When GeI4 [P21/c] is calculated with r2SCAN+rVV10, the cell volume is 847.6 Å³ and the number of atoms in the cell is 20.

We ran r²SCAN on La₂Ni₂Sn [No. 65] and found that its conventional cell volume (10 atoms) is 229.2 Å³ and its volume per atom is 22.92 Å³.

When ordered Hg₀.₄Zn₀.₆Se₀.₈Te₀.₂ [No. 44] is calculated with r²SCAN, the unit cell volume is 529.3 Å³ and the number of atoms in the cell is 20.

When TiNi₄As₂ [No. 136] is calculated with GGA-PBEsol, the unit cell volume (Z = 2) is 175.1 Å³.

We ran r²SCAN on NaSbS₂ [No. 6] and found that its unit cell volume is 97.04 Å³ and its number of atoms in the cell is 4.

When Si [C2/m] is calculated with r²SCAN, the conventional cell volume is 258.4 Å³ and the number of atoms in the cell is 12.

We ran GGA-PBEsol on TiZrNi [No. 107] and found that its unit-cell volume (Z = 2) is 96.14 Å³.

We ran r2SCAN+U on CrReO₄ [No. 12] and found that its volume of the conventional unit cell (24 atoms) is 246.7 Å³.

We ran MACE-MPA-0 (machine-learned potential) on Sr2TiSnO6 [P4/mmm] and found that its volume of the unit cell is 130.1 Å³ and its number of formula units Z is 1.

When W₅N₈ [No. 194] is calculated with r²SCAN, the volume of the conventional unit cell is 288.6 Å³ and the number of atoms in the cell is 26.

We ran PET-OMAD-S (machine-learned potential) on ordered Si₀.₅Ge₀.₂₅Sn₀.₂₅ [No. 40] and found that its unit cell volume is 382.2 Å³ and its number of atoms in the cell is 16.

When Na₃NpO₄(O₂) [No. 14] is calculated with r²SCAN, the unit cell volume (20 atoms) is 273.4 Å³.

When Pd₄MgAl₃ [No. 229] is calculated with EAM (force field), the volume of the conventional unit cell is 265.6 Å³ and the number of formula units Z is 2.

We ran r2SCANh on RbLiWO₄ [No. 216] and found that its unit cell volume (Z = 4) is 588.6 Å³ and its volume per atom is 21.02 Å³.

When ZnHfF6 [R-3] is calculated with r2SCAN+D3(BJ), the conventional cell volume (hexagonal axes) is 330.0 Å³ and the number of formula units Z is 3.

When ZrV₅Cr₂ [No. 139] is calculated with SevenNet-l3i5 (machine-learned potential), the volume of the conventional unit cell is 223.4 Å³ and the number of atoms in the cell is 16.